First-principles data

1. Mn4P2Se (R3m, rhombohedral): r²SCAN+rVV10 density 4.30 g/cm³, energy above competing phases 104 meV/atom, cohesive energy 3.96 eV/atom, states at Fermi level 0.15 per eV per atom
2. RuInNi2O6 (R3, rhombohedral): r²SCAN+U density 6.62 g/cm³, energy above competing phases 10 meV/atom
3. TlTe2 (Immm, orthorhombic): r²SCAN+rVV10 density 7.52 g/cm³, energy above competing phases 34 meV/atom, cohesive energy 2.61 eV/atom, states at Fermi level 0.23 per eV per atom
4. Mn2ZnAl2Si2 (I4/mmm): r2SCAN density 5.53 g/cm³, energy above competing phases 58 meV/atom, cohesive energy 3.71 eV/atom, states at Fermi level 0.07 per eV per atom